{"formula": "Au2Sn", "sg": "I4/mmm, tetragonal", "xc": "DFT (r2SCAN)", "lowest optical phonon at the zone centre (negative if imaginary) [cm⁻¹]": 54.52}
{"formula": "ClF", "sg": "P2_1/c, monoclinic", "xc": "rVV10", "lowest optical phonon at the zone centre (negative if imaginary) [cm⁻¹]": 51.11}
{"formula": "BSi2P", "sg": "I-42d, tetragonal", "xc": "PET-MAD-S 1.6 (machine-learned potential)", "lowest optical phonon at the zone centre (negative if imaginary) [cm⁻¹]": 213.2}
{"formula": "Ti5Pt3", "sg": "P-4m2, tetragonal", "xc": "DFT (r2SCAN)", "lowest optical phonon at the zone centre (negative if imaginary) [cm⁻¹]": 97.61}
{"formula": "Be2Sn2P3Sb", "sg": "C2", "xc": "PET-MAD-S 1.6 (machine-learned potential)", "lowest optical phonon at the zone centre (negative if imaginary) [cm⁻¹]": 93.57}
{"formula": "Sr3MgO", "sg": "Pm-3m, cubic", "xc": "PET-OMat-S (machine-learned potential)", "lowest optical phonon at the zone centre (negative if imaginary) [cm⁻¹]": 84.83}
{"formula": "Ta2Si3C5", "sg": "P3m1", "xc": "SevenNet-l3i5 (machine-learned potential)", "lowest optical phonon at the zone centre (negative if imaginary) [cm⁻¹]": 50.75}
{"formula": "Pd2CuSn", "sg": "I4/mmm, tetragonal", "case": "biaxially strained by -4.5% in the (010) plane, cell otherwise fixed", "xc": "MACE-MPA-0 (machine-learned potential)", "lowest optical phonon at the zone centre (negative if imaginary) [cm⁻¹]": 135.5}
{"formula": "Hf2MoPd", "sg": "P4/mmm", "xc": "DFT-PBEsol", "lowest optical phonon at the zone centre (negative if imaginary) [cm⁻¹]": 82.21}
{"formula": "BaMgSnSe4", "sg": "P4/nbm", "xc": "DFT (r2SCAN)", "lowest optical phonon at the zone centre (negative if imaginary) [cm⁻¹]": 36.99, "mean electronic relative permittivity": 4.842, "long-wavelength refractive index (mean over directions)": 2.200, "birefringence (extraordinary less ordinary index)": 0.047}
{"formula": "Ti3InN", "sg": "Pm-3m", "case": "+1% biaxial strain in the (001) plane", "xc": "vdW-DF3-opt1", "lowest optical phonon at the zone centre (negative if imaginary) [cm⁻¹]": 161.5}
{"formula": "VRuF6", "sg": "R-3, rhombohedral", "xc": "DFT (r2SCAN)", "remark": "doubtful: the result may have an error that comes from the set-up or the analysis", "lowest optical phonon at the zone centre (negative if imaginary) [cm⁻¹]": -1192}